Calculated properties

1. monoclinic Ag$_2$CuF$_8$Mn (C2): r²SCAN+U electrons per atom (filled shells, Ag 4d) 9.6, band centre from the Fermi level (filled shells, Ag 4d) -1.87 eV, electrons per atom (filled shells, Cu 3d) 9.1, band centre from the Fermi level (filled shells, Cu 3d) -3.80 eV, electrons per atom (filled shells, Mn 3d) 4.8, band centre from the Fermi level (filled shells, Mn 3d) -3.91 eV
2. tetragonal GdNpO$_4$ (P4/mmm): DFT-r2SCAN cohesive energy 6.85 eV/atom, density 9.88 g/cm³, formation energy with spin-orbit coupling -3.577 eV/atom